formula	symmetry	case	theory	remark	result
BeAl2O4	Pnma	(210) surface	DFT (r2SCAN)	-	surface energy 2.16 J/m2
2D heterostructure MgCl2/WSTe	-	-	r²SCAN+rVV10	-	binding energy 12.0 meV/Å²; spacing 3.60 Å; interface dipole -0.130 eV
monoclinic Zn2MnPd2O8	C2/m	evaluated at temperature T = 600 K	DFT (r2SCAN)	-	median speed (heat carriers along the best direction) 3.0 km/s; median lifetime (heat carriers along the best direction) 7.1 ps
monoclinic C4H6N11NaO2	C2/c	-	r²SCAN+rVV10 shifted to the HSE06 gap	-	refractive index at long wavelengths 1.73; electronic permittivity 2.98; refractive index at 589 nm 1.77; birefringence at long wavelengths 0.471; birefringence at 589 nm 0.525; Abbe number 24
orthorhombic CaMgSi	Pnma	holes	HSE06 + SOC	-	highest power factor over relaxation time (with a coefficient of at least 100 microvolt per K, 300 K) 3.1 ×10¹⁰ W/(m K² s)
Ti2Pt2GeSi	R3m	-	DFT (PBEsol)	-	volume 16.9 Å³/atom
TaFe4Ga	F-43m	-	DFT (r2SCAN)	-	field gradient Vzz (Ta) 0.00 ×10²¹ V/m²; field gradient Vzz (Fe) -9.33 ×10²¹ V/m²; field gradient's asymmetry (Fe) 0.00; field gradient Vzz (Ga) 0.00 ×10²¹ V/m²
tetragonal TiCoRuZn	P4mm	-	DFT (r2SCAN)	metallic, and in good metals electrons carry most of the heat	bulk over shear modulus 1.98; longitudinal sound speed 5.92 km/s; transverse sound speed 3.25 km/s; mean sound speed 3.62 km/s; Debye temperature 456 K; minimum lattice thermal conductivity 1.2 W/(m K)
Ba(C2H2O4)(C2O4)·2H2O	C2/c	holes	r²SCAN + SOC	The holes are so heavy that they may hop rather than move in bands, which the calculation assumes	Seebeck coefficient at 600 K (doping 1e+18 per cm³) 796 μV/K; Seebeck coefficient at 600 K (doping 1e+19 per cm³) 598 μV/K; Seebeck coefficient at 600 K (doping 1e+20 per cm³) 399 μV/K; Seebeck coefficient at 600 K (doping 1e+21 per cm³) 194 μV/K
MgZn3O4	-	(100)-oriented film, ≈11-Å-thick layer	DFT (r2SCAN)	-	electron affinity 3.22 eV
monoclinic Ba6Bi2P	P2_1/c	-	r²SCAN+rVV10	-	electrons per atom (filled shells, P 3p) 5.0; band centre from the Fermi level (filled shells, P 3p) -2.06 eV
monoclinic Ag2Zn2TeO6	C2/m	CB electrons	r²SCAN + SOC	-	Seebeck coefficient at 600 K (doping 1e+18 per cm³) -483 μV/K; Seebeck coefficient at 600 K (doping 1e+19 per cm³) -288 μV/K; Seebeck coefficient at 600 K (doping 1e+20 per cm³) -116 μV/K